DFT results

HSE06 gives trigonal Cu2Al3 (P-3m1) (uniaxial strain ∥ [11-20]: +1%) a calculated energy band gap of 0.00 eV.